Q: What does HSE06+D3(BJ) give for GeS2 (space group P63mc)?
A: The unit cell volume is 112.5 Å³ and the number of atoms in the cell is 6.

Task: estimate the r²SCAN result for tetragonal Lu1 Re2 Si2 (space group #139).
Answer: unit cell volume 166.1 Å³, number of atoms in the cell 10 and volume per atom 16.61 Å³